Simulation summary

r2SCAN+rVV10 with independent particles and HSE06's gap, at 589 nm predicts that CsGeBr$_{2}$Cl (space group Cmcm) has a birefringence at 589 nm, if that lies below the direct gap of 0.135 and a refractive index at 589 nm, if that lies below the direct gap of 2.23. DFT-r2SCAN gives SnPtMnLi (space group F-43m) a largest atomic moment of 4.09 μB, a magnetisation of 0.75 T, a size of the spin polarisation at Fermi level of 19 % and a lead of parallel spins over the best other order of 43 meV per magnetic atom.